According to PBEsol+DMFT at 600 K, VF3 in R-3c (double counting: following, kelvin: 600) has a magnetic ions' share of the states at the poorer edge of the gap by DMFT, taken as 0 if there is no gap or a wide band sets it of 92 %.

At the PBEsol+DMFT at 600 K with a fixed double counting level, V5Sb4 in I4/m, no. 87 (double counting: fixed, kelvin: 600) shows a magnetic ions' share of the states at the poorer edge of the gap by DMFT, taken as 0 if there is no gap or a wide band sets it of 0.0 %.

According to PBEsol+DMFT at 600 K with no U on the anions, tetragonal V2MnO4 in I4_1/a, no. 88 (double counting: following, kelvin: 600) has a magnetic ions' share of the states at the poorer edge of the gap by DMFT, taken as 0 if there is no gap or a wide band sets it of 0.0 %.

At the PBEsol+DMFT at 600 K with a fixed double counting level, CoFeBaAs2 in I-4m2, no. 119 (double counting: fixed, kelvin: 600) shows a magnetic ions' share of the states at the poorer edge of the gap by DMFT, taken as 0 if there is no gap or a wide band sets it of 0.0 %.

At the PBEsol+DMFT at 600 K level, PdCu3KO6 in R-3m, no. 166 (double counting: following, kelvin: 600) shows a magnetic ions' share of the states at the poorer edge of the gap by DMFT, taken as 0 if there is no gap or a wide band sets it of 0.0 %.

At the PBEsol+DMFT at 600 K level, SrCrHO2 in P42/mmc (double counting: following, kelvin: 600) shows a magnetic ions' share of the states at the poorer edge of the gap by DMFT, taken as 0 if there is no gap or a wide band sets it of 70 %.

At the PBEsol+DMFT at 600 K level, K3FeO4 in Pnma (double counting: following, kelvin: 600) shows a magnetic ions' share of the states at the poorer edge of the gap by DMFT, taken as 0 if there is no gap or a wide band sets it of 0.0 %.

According to PBEsol+DMFT at 600 K, TiMgSeCl3 in P3m1, no. 156 (double counting: following, kelvin: 600) has a magnetic ions' share of the states at the poorer edge of the gap by DMFT, taken as 0 if there is no gap or a wide band sets it of 0.0 %.

According to PBEsol+DMFT at 600 K with a fixed double counting, Ti2NiS4 in C2/m, no. 12 (double counting: fixed, kelvin: 600) has a magnetic ions' share of the states at the poorer edge of the gap by DMFT, taken as 0 if there is no gap or a wide band sets it of 0.0 %.

According to PBEsol+DMFT at 600 K, Sr7Co2O10 in Immm (double counting: following, kelvin: 600) has a magnetic ions' share of the states at the poorer edge of the gap by DMFT, taken as 0 if there is no gap or a wide band sets it of 66 %.

According to PBEsol+DMFT at 600 K with a fixed double counting, Ti2Cs2Sb2O in C2/m, no. 12 (double counting: fixed, kelvin: 600) has a magnetic ions' share of the states at the poorer edge of the gap by DMFT, taken as 0 if there is no gap or a wide band sets it of 0.0 %.

At the PBEsol+DMFT at 600 K with a fixed double counting level, Pt2NiCo5 in P4/mmm, no. 123 (double counting: fixed, kelvin: 600) shows a magnetic ions' share of the states at the poorer edge of the gap by DMFT, taken as 0 if there is no gap or a wide band sets it of 0.0 %.

According to PBEsol+DMFT at 600 K with a fixed double counting, Co2Pd2Pt in I4/mmm (double counting: fixed, kelvin: 600) has a magnetic ions' share of the states at the poorer edge of the gap by DMFT, taken as 0 if there is no gap or a wide band sets it of 0.0 %.

According to PBEsol+DMFT at 600 K with a fixed double counting, RuMnAs in P-62m, no. 189 has a magnetic ions' share of the states at the poorer edge of the gap by DMFT, taken as 0 if there is no gap or a wide band sets it of 0.0 % and a mean lasting moment of the Mn atoms by DMFT of 3.6 μB.

According to PBEsol+DMFT at 600 K with J = 0.5 eV, LaNiO3 in Pm-3m (j: 0.5, double counting: following, kelvin: 600) has a magnetic ions' share of the states at the poorer edge of the gap by DMFT, taken as 0 if there is no gap or a wide band sets it of 0.0 %.

At the PBEsol+DMFT at 600 K level, CaFeO3 in Pnma (double counting: following, kelvin: 600) shows a magnetic ions' share of the states at the poorer edge of the gap by DMFT, taken as 0 if there is no gap or a wide band sets it of 0.0 %.